Calculated properties

According to DFT-r2SCAN, calcium silver germanide (Ca2AgGe2) in P4/mbm, no. 127 has a ρλ figure of merit along the worst transport axis of 31.0 ×10⁻¹⁶ Ω m².
At the DFT-r2SCAN level, niobium cobalt germanide (Nb4CoGe) in P4/mcc, no. 124 shows a ρλ figure of merit along the worst transport axis of 22.1 ×10⁻¹⁶ Ω m².